With r²SCAN, we obtain for Hf$_{6}$Co$_{7}$Ga$_{16}$ (space group Fm$\bar{3}$m, cubic) a cell volume of 1694 Å³ and a number of atoms in the cell of 116.
With r²SCAN, we obtain for CaLa2Cu (space group R-3m) a cell volume (hexagonal axes, 12 atoms) of 415.8 Å³ and a volume per atom of 34.65 Å³.